Computed values

According to GGA-PBEsol, AgSbTe$_2$ (R-3m, no. 166) has a mean Fermi velocity ⟨v$_F$⟩ of 7.491 10⁵ m/s, a G$_{Hill}$ of 21.64 GPa, a Hill Young's modulus E$_H$ of 58.06 GPa, an elastic constant C$_{11}$ of 90.96 GPa, an elastic constant C$_{12}$ of 41.65 GPa and an elastic constant C$_{13}$ of 52.05 GPa.
At the r2SCAN+U level, Cr2SbO6 (P42/mnm) shows a volumetric mass density of 5.75 g cm⁻³ and a total DOS at the Fermi energy of 0.25 per eV per atom.
According to r²SCAN, HfMoC$_2$ (R-3m, no. 166) has a volumetric mass density of 10.98 g cm⁻³, an energy relative to competing phases of 96 meV per atom and a total DOS at the Fermi energy of 0.30 per eV per atom.
At the r²SCAN level, K$_3$Cd$_4$As$_4$ (I4/mmm, no. 139) shows a formation energy of -0.46 eV/atom.
At the GGA-PBEsol level, Al2BAs3 (I-4m2) (-1% biaxial strain in the (110) plane) shows a perpendicular strain ε$_⊥$ along the (110) normal of 0.969 %.
According to GGA-PBEsol, Zr$_3$CN$_2$ (P-3m1, no. 164) has a formation energy of -1.62 eV/atom.
At the GGA-PBE level, SrLuCuTe$_3$ (Cmcm, no. 63) shows a volumetric mass density of 6.67 g cm⁻³, an energy relative to competing phases of -10 meV per atom and a cohesion energy of 3.91 eV/atom.
According to PET-OMAD-S (machine-learned potential), TaAs$_2$ (C2/m, no. 12) has a cell volume per atom of 17.7 Å³ per atom.
According to WC, wurtzite BP (at 8 GPa) has a m$_e$* of 0.33 m0. Experimentally, BP (zincblende, F-43m) at ambient pressure has an electron mass of 0.67 m_e (300 K).
According to r²SCAN, Ru$_2$As (Pnma, no. 62) has a volumetric mass density of 11.02 g cm⁻³, an energy relative to competing phases of 148 meV per atom, a cohesion energy of 5.23 eV/atom and a total DOS at the Fermi energy of 0.60 per eV per atom.
At the HSEsol level, rock-salt BaTe shows a calculated band gap of 2.18 eV.
At the r2SCAN+rVV10 level, B2 RbF shows a formation energy of -2.89 eV/atom. When RbF (B1, Fm-3m) is measured, the formation enthalpy is -557.7 kJ/mol, or -2.89 eV/atom (298.15 K).